{"compound": "amorphous Si-Li-Y-O (cation ratio Si:Li:Y = 56:29:15)", "method": "r2SCAN+rVV10", "remark": "a learned potential made the glass", "Cahill minimum lattice thermal conductivity at room temperature [W/(m·K)]": 1.1, "high-temperature minimum thermal conductivity (Cahill model) [W/(m·K)]": 1.3, "longitudinal acoustic (LA) sound velocity v_LA [km/s]": 5.75, "shear wave speed [km/s]": 3.22}
{"compound": "amorphous IGTO (In:Ga:Sn = 60:35:5)", "method": "r2SCAN+rVV10", "remark": "a learned potential made the glass", "Cahill minimum lattice thermal conductivity at room temperature [W/(m·K)]": 0.94, "high-temperature minimum thermal conductivity (Cahill model) [W/(m·K)]": 1.0, "longitudinal acoustic (LA) sound velocity v_LA [km/s]": 5.08, "shear wave speed [km/s]": 2.56}
{"compound": "amorphous Al-Mg-Ti-O (cation ratio Al:Mg:Ti = 58:21:21)", "method": "r2SCAN+rVV10", "remark": "a learned potential made the glass", "Cahill minimum lattice thermal conductivity at room temperature [W/(m·K)]": 1.3, "high-temperature minimum thermal conductivity (Cahill model) [W/(m·K)]": 1.7, "longitudinal acoustic (LA) sound velocity v_LA [km/s]": 7.24, "shear wave speed [km/s]": 3.86}
{"compound": "an amorphous solid of 20.0% Na2O, 80.0% SiO2 by moles", "method": "r2SCAN+rVV10", "remark": "a learned potential made the glass", "Cahill minimum lattice thermal conductivity at room temperature [W/(m·K)]": 0.93, "high-temperature minimum thermal conductivity (Cahill model) [W/(m·K)]": 1.0, "longitudinal acoustic (LA) sound velocity v_LA [km/s]": 5.04, "shear wave speed [km/s]": 3.00}
{"compound": "amorphous arsenic-antimony-selenium (17 at.% As, 33 at.% Sb and 50 at.% Se)", "method": "r2SCAN+rVV10", "remark": "a learned potential made the glass; its conductivities tend to be high", "Cahill minimum lattice thermal conductivity at room temperature [W/(m·K)]": 0.28, "high-temperature minimum thermal conductivity (Cahill model) [W/(m·K)]": 0.28, "longitudinal acoustic (LA) sound velocity v_LA [km/s]": 2.32, "shear wave speed [km/s]": 1.25}
{"compound": "amorphous Si19.3Al13.5Sr5.8O54.6N6.7", "method": "r2SCAN+rVV10", "remark": "a learned potential made the glass", "Cahill minimum lattice thermal conductivity at room temperature [W/(m·K)]": 1.1, "high-temperature minimum thermal conductivity (Cahill model) [W/(m·K)]": 1.3, "longitudinal acoustic (LA) sound velocity v_LA [km/s]": 6.08, "shear wave speed [km/s]": 3.45}
{"compound": "amorphous Si0.473C0.231N0.297:H (9 at.% H, ρ = 2.429 g/cm³)", "method": "r2SCAN+rVV10", "remark": "a learned potential made the glass", "Cahill minimum lattice thermal conductivity at room temperature [W/(m·K)]": 1.5, "high-temperature minimum thermal conductivity (Cahill model) [W/(m·K)]": 2.1, "longitudinal acoustic (LA) sound velocity v_LA [km/s]": 9.20, "shear wave speed [km/s]": 5.69}
{"compound": "amorphous Si0.392C0.486N0.122:H (26 at.% H, ρ = 1.934 g/cm³)", "method": "r2SCAN+rVV10", "remark": "a learned potential made the glass", "Cahill minimum lattice thermal conductivity at room temperature [W/(m·K)]": 1.4, "high-temperature minimum thermal conductivity (Cahill model) [W/(m·K)]": 1.8, "longitudinal acoustic (LA) sound velocity v_LA [km/s]": 7.75, "shear wave speed [km/s]": 4.74}
{"compound": "amorphous tin-germanium-antimony-selenium (5 at.% Sn, 22 at.% Ge, 14 at.% Sb and 59 at.% Se)", "method": "r2SCAN+rVV10", "remark": "a learned potential made the glass; its conductivities tend to be high", "Cahill minimum lattice thermal conductivity at room temperature [W/(m·K)]": 0.28, "high-temperature minimum thermal conductivity (Cahill model) [W/(m·K)]": 0.28, "longitudinal acoustic (LA) sound velocity v_LA [km/s]": 2.35, "shear wave speed [km/s]": 1.25}
{"compound": "amorphous As23Sb23Se54", "method": "r2SCAN+rVV10", "remark": "a learned potential made the glass; its conductivities tend to be high", "Cahill minimum lattice thermal conductivity at room temperature [W/(m·K)]": 0.27, "high-temperature minimum thermal conductivity (Cahill model) [W/(m·K)]": 0.27, "longitudinal acoustic (LA) sound velocity v_LA [km/s]": 2.26, "shear wave speed [km/s]": 1.18}
{"compound": "amorphous Hf25.7Y12.6O44.4N17.3", "method": "r2SCAN+rVV10", "remark": "a learned potential made the glass", "Cahill minimum lattice thermal conductivity at room temperature [W/(m·K)]": 0.88, "high-temperature minimum thermal conductivity (Cahill model) [W/(m·K)]": 0.97, "longitudinal acoustic (LA) sound velocity v_LA [km/s]": 4.84, "shear wave speed [km/s]": 2.52}
{"compound": "amorphous Ge25Si6Te41Se28", "method": "r2SCAN+rVV10", "remark": "a learned potential made the glass; its conductivities tend to be high", "Cahill minimum lattice thermal conductivity at room temperature [W/(m·K)]": 0.26, "high-temperature minimum thermal conductivity (Cahill model) [W/(m·K)]": 0.26, "longitudinal acoustic (LA) sound velocity v_LA [km/s]": 2.28, "shear wave speed [km/s]": 1.28}
{"compound": "amorphous germanium-arsenic-tellurium (35 at.% Ge, 31 at.% As and 34 at.% Te)", "method": "r2SCAN+rVV10", "remark": "a learned potential made the glass; its conductivities tend to be high", "Cahill minimum lattice thermal conductivity at room temperature [W/(m·K)]": 0.33, "high-temperature minimum thermal conductivity (Cahill model) [W/(m·K)]": 0.34, "longitudinal acoustic (LA) sound velocity v_LA [km/s]": 2.73, "shear wave speed [km/s]": 1.49}
{"compound": "amorphous Si24.6Y14.4O41.5N19.5", "method": "r2SCAN+rVV10", "remark": "a learned potential made the glass", "Cahill minimum lattice thermal conductivity at room temperature [W/(m·K)]": 1.1, "high-temperature minimum thermal conductivity (Cahill model) [W/(m·K)]": 1.3, "longitudinal acoustic (LA) sound velocity v_LA [km/s]": 6.25, "shear wave speed [km/s]": 3.49}
{"compound": "amorphous Si24.4Y10.2Al3O49.9N12.5", "method": "r2SCAN+rVV10", "remark": "a learned potential made the glass", "Cahill minimum lattice thermal conductivity at room temperature [W/(m·K)]": 1.1, "high-temperature minimum thermal conductivity (Cahill model) [W/(m·K)]": 1.4, "longitudinal acoustic (LA) sound velocity v_LA [km/s]": 6.46, "shear wave speed [km/s]": 3.48}
{"compound": "amorphous Hf24.6Al10.2Sc6.1O29.5N29.5", "method": "r2SCAN+rVV10", "remark": "a learned potential made the glass", "Cahill minimum lattice thermal conductivity at room temperature [W/(m·K)]": 0.99, "high-temperature minimum thermal conductivity (Cahill model) [W/(m·K)]": 1.1, "longitudinal acoustic (LA) sound velocity v_LA [km/s]": 5.29, "shear wave speed [km/s]": 2.78}
{"compound": "amorphous Hf-doped Y2O3 (7 cation % Hf)", "method": "r2SCAN+rVV10", "remark": "a learned potential made the glass", "Cahill minimum lattice thermal conductivity at room temperature [W/(m·K)]": 0.93, "high-temperature minimum thermal conductivity (Cahill model) [W/(m·K)]": 1.1, "longitudinal acoustic (LA) sound velocity v_LA [km/s]": 5.48, "shear wave speed [km/s]": 2.82}
{"compound": "amorphous In-Zn-W-O (cation ratio In:Zn:W = 55:26:19)", "method": "r2SCAN+rVV10", "remark": "a learned potential made the glass", "Cahill minimum lattice thermal conductivity at room temperature [W/(m·K)]": 0.83, "high-temperature minimum thermal conductivity (Cahill model) [W/(m·K)]": 0.91, "longitudinal acoustic (LA) sound velocity v_LA [km/s]": 4.56, "shear wave speed [km/s]": 2.26}
{"compound": "amorphous Si-Ca-Zr-O (cation ratio Si:Ca:Zr = 58:33:9)", "method": "r2SCAN+rVV10", "remark": "a learned potential made the glass", "Cahill minimum lattice thermal conductivity at room temperature [W/(m·K)]": 1.0, "high-temperature minimum thermal conductivity (Cahill model) [W/(m·K)]": 1.2, "longitudinal acoustic (LA) sound velocity v_LA [km/s]": 5.67, "shear wave speed [km/s]": 3.11}